Computed values

With revTPSS, we obtain for CrVO4-type FePO4 (remark: other calculations of this phase find no net moment) a magnetic moment per formula unit of 4.98 μB. Calculations on MgPa2S5 (Pbam) with r²SCAN yield a magnetic moment per formula unit of 0.00 μB.